First-principles data

Q: What does r2SCAN meta-GGA give for Ba3In2MoO9 (No. 71)?
A: The heat capacity C_v at 50 K is 78 J/(mol K), the heat capacity C_v at 100 K is 170 J/(mol K), the heat capacity C_v at 200 K is 266 J/(mol K), the heat capacity C_v at 298 K is 310 J/(mol K), the heat capacity C_v at 600 K is 354 J/(mol K) and the heat capacity C_v at 1000 K is 366 J/(mol K).